Calculated properties

AgOsCl2F6 (Cmmm, orthorhombic) | r2SCAN+rVV10 | magnetic moment 0.30 μB per atom
Pt2MnIn (I4/mmm, tetragonal) | r2SCAN | DOS at the Fermi level (SOC included) 0.31 per eV per atom
K2PtCl6-type rubidium hexachlorotitanate(IV) | r2SCAN+rVV10 | magnetic moment 0.00 μB per atom
elemental silicon, Pt(Si)-F(i) pair | r2SCAN | association energy for (Pt(Si)–F(i))^+1 from Pt(Si)^0 + F(i)^+1 (energy cost of separating the pair) 0.74 eV | association energy for (Pt(Si)–F(i))^0 from Pt(Si)^-1 + F(i)^+1 (energy cost of separating the pair) 0.92 eV | association energy for (Pt(Si)–F(i))^-1 from Pt(Si)^0 + F(i)^-1 (energy cost of separating the pair) 0.86 eV